First-principles data

At the SevenNet-0 (machine-learned potential) level, Ca₅P₈ [C2/m] shows a unit cell volume (Z = 2) of 588.5 Å³.

According to DFT (LDA), CdMgTe2 [P4/mmm] has a conventional cell volume (4 atoms) of 102.7 Å³.

At the MS0 level, TaV₃Mo₄ [Pmmm] shows a volume of the unit cell of 118.7 Å³, a number of formula units Z of 1 and a volume per atom of 14.84 Å³.

According to DFT-r2SCAN, Hf₂CO [R3̄m] has a unit-cell volume (hexagonal axes) of 146.5 Å³, a number of atoms in the cell of 12 and a volume per atom of 12.21 Å³.

At the PET-OMat-S (machine-learned potential) level, NiAg2CuAl4 [P3m1] shows a unit cell volume (Z = 1) of 122.4 Å³.

According to MACE-MPA-0 (machine-learned potential), BaIrNiAs₂ [I4̄m2] has a volume of the conventional unit cell of 214.8 Å³, a number of formula units Z of 2 and a volume per atom of 21.48 Å³.

At the PET-OMAD-S (machine-learned potential) level, In4P2AsSb [Pm] shows a unit cell volume (8 atoms) of 226.2 Å³.

At the DFT-r2SCAN level, AcAl₁₁GeO₁₇N₂ [Cmc2₁] shows a volume of the conventional unit cell (128 atoms) of 1204 Å³.

According to DFT-PBEsol, Ag₃Cu [I4/mmm] has a volume of the unit cell of 123.2 Å³, a number of formula units Z of 2 and a volume per atom of 15.40 Å³.

At the DFT-PBE level, Mn5Pd13Ge2 [Amm2] shows a unit cell volume (40 atoms) of 602.8 Å³.

At the WC level, GaAl6P2As5 [R3m] shows a volume of the unit cell (hexagonal axes, 42 atoms) of 942.2 Å³ and a volume per atom of 22.43 Å³.

At the vdW-DF3-opt2 level, InB₃N₃P [Amm2] shows a volume of the unit cell of 232.0 Å³, a number of atoms in the cell of 16 and a volume per atom of 14.50 Å³.

According to SevenNet-0 (machine-learned potential), CaPb₃Ga₄O₁₀ [P1] has a volume of the conventional unit cell of 248.6 Å³ and a number of atoms in the cell of 18.

At the DFT-PBEsol level, Nb₂AsP [Pc] shows a unit cell volume of 130.7 Å³ and a number of formula units Z of 2.

At the DFT-PBE level, LiBaScTeO₆ [F4̄3m] shows a conventional cell volume (40 atoms) of 496.7 Å³.

At the DFT-r2SCAN level, Y₂CuAu [Fm3̄m] shows a unit cell volume of 352.6 Å³, a number of atoms in the cell of 16 and a volume per atom of 22.04 Å³.

According to DFT-r2SCAN, KRbLaBiSe₄ [P2/m] has a cell volume V of 260.4 Å³, a number of formula units Z of 1 and a volume per atom of 32.55 Å³.

According to PBE+D3(BJ), Cu [Fm3̄m] has a unit cell volume of 45.41 Å³ and a number of atoms in the cell of 4.

At the DFT-r2SCAN level, Bi₂WO₆ [C2/m] shows a cell volume V of 497.9 Å³ and a number of atoms in the cell of 36.

According to DFT-r2SCAN, Ca₂SnSe₃ [P3̄m1] has a cell volume of 161.4 Å³ and a number of formula units Z of 1.

According to DFT-r2SCAN, Na₄Al₂TaNbO₁₀ [Pm] has a cell volume V of 432.0 Å³ and a number of atoms in the cell of 36.

At the PET-OMAD-S (machine-learned potential) level, PbHg₃Te₄ [R3m] shows a volume of the conventional unit cell (hexagonal axes, Z = 3) of 893.8 Å³.

At the DFT-PBEsol level, CsRbNiI₅ [Imm2] shows a unit cell volume of 662.1 Å³, a number of formula units Z of 2 and a volume per atom of 41.38 Å³.

According to DFT-PBEsol, MgSiP₂ [Pna2₁] has a unit cell volume (Z = 4) of 333.4 Å³.